Calculated properties

cubic SrN2O6(111)/hexagonal tungsten disulfide (0001) by r2SCAN+rVV10 with HSE06 band edges -> valence offset (film less substrate) -4.35 eV, conduction offset (film less substrate) -0.07 eV
tetragonal InGaP2(001) [zincblende (100)]/tetragonal Sr4As2O(001) by r2SCAN+rVV10 with HSE06 band edges -> valence offset (film less substrate) -0.23 eV, conduction offset (film less substrate) -0.20 eV
Fm-3m LiI(100) on I41/amd NbBO4(110) by r2SCAN+rVV10 with HSE06 band edges -> valence offset (film less substrate) 2.83 eV, conduction offset (film less substrate) 3.49 eV
trigonal magnesium chloride (0001)/zircon-type yttrium orthovanadate (100) by r2SCAN+rVV10 with HSE06 band edges -> valence offset (film less substrate) -0.449 eV, conduction offset (film less substrate) 2.10 eV
P63/mmc GaS(0001) on C2/c LuNbO4(22-1) by r2SCAN+rVV10 with HSE06 band edges -> valence offset (film less substrate) 2.49 eV, conduction offset (film less substrate) -0.43 eV
C2/m Ga2O3(100) on Fm-3m MgO(100) by r2SCAN+rVV10 with HSE06 band edges -> valence offset (film less substrate) -0.527 eV, conduction offset (film less substrate) -3.05 eV
orthorhombic zinc orthostannate (010) [spinel (110)]/half-Heusler HoNiSb(110), lattice match 3 by r2SCAN+rVV10 with HSE06 band edges (remark: 4f levels left out) -> valence offset (film less substrate) -2.47 eV, conduction offset (film less substrate) -0.0683 eV
tetragonal barium titanate (100)/palmierite-type strontium orthovanadate (0001) by r2SCAN+rVV10 with HSE06 band edges -> valence offset (film less substrate) 0.674 eV, conduction offset (film less substrate) -1.27 eV
cubic barium zirconate (100)/rhombohedral indium fluoride (11-20) by r2SCAN+rVV10 with HSE06 band edges -> valence offset (film less substrate) 3.87 eV, conduction offset (film less substrate) 2.11 eV
cubic copper tantalum sulfide (110)/cubic germanium(110) by r2SCAN+rVV10 with HSE06 band edges -> valence offset (film less substrate) -1.56 eV, conduction offset (film less substrate) 0.614 eV
orthorhombic CaNb2O4(100)/cubic cadmium sulfide (100) by r2SCAN+rVV10 with HSE06 band edges -> valence offset (film less substrate) 1.75 eV, conduction offset (film less substrate) 1.73 eV
cubic silicon(110)/cubic gallium phosphide (110) by r2SCAN+rVV10 with HSE06 band edges -> valence offset (film less substrate) 0.35 eV; vs expt.: the interface of Si with GaP: valence band offset 0.8 eV (Si's edge is the higher, (110) face, amorphous or crystalline Si on GaP(110), photoemission)
trigonal praseodymium oxyselenide (01-11)/cubic barium stannate (100) by r2SCAN+rVV10 with HSE06 band edges (remark: 4f levels left out) -> valence offset (film less substrate) 1.44 eV, conduction offset (film less substrate) 1.85 eV
wurtz-stannite AgCd2GaS4(100)/trirutile magnesium antimonate (001) by r2SCAN+rVV10 with HSE06 band edges -> valence offset (film less substrate) 1.09 eV, conduction offset (film less substrate) 0.0418 eV
hexagonal CaIn2P2(0001)/monoclinic arsenic telluride (001) by r2SCAN+rVV10 with HSE06 band edges -> valence offset (film less substrate) 0.17 eV, conduction offset (film less substrate) 0.65 eV
cubic argon(110)/columbite calcium metaniobate (100), lattice match 4 by r2SCAN+rVV10 with HSE06 band edges -> valence offset (film less substrate) -6.02 eV, conduction offset (film less substrate) -0.898 eV